Calculated properties

Within HSE06, Mg2GeO4 [Pnma] is found to have a total spin moment per formula unit of 0.00 μB. Within r2SCAN, Mn3Pt [P6_3/mmc, #194] is found to have a total spin moment per formula unit of 3.66 μB. PuOF [P4/nmm, #129] was studied in r2SCAN, where its total spin moment per formula unit equals 0.00 μB. UPt3B [P4mm] was studied in r2SCAN (remark: the magnetic order is undecided), where its total spin moment per formula unit equals 2.4 μB. Within r2SCAN, WVSe4 [P-6m2, #187] is found to have a total spin moment per formula unit of 0.99 μB. Within PBEsol, LaFe [Cmcm, #63] (remark: doubtful: it relaxed to a cell whose proportions differ from the given one's by over 8%; another spin order may be lower) is found to have a total spin moment per formula unit of 0.95 μB. Li3MgGe3O8 [R-3m] was studied in r2SCAN, where its total spin moment per formula unit equals 0.00 μB. Fe4O5 [Cmcm, #63] was studied in PBE (remark: in its own antiferromagnetic order), where its total spin moment per formula unit equals 0.00 μB.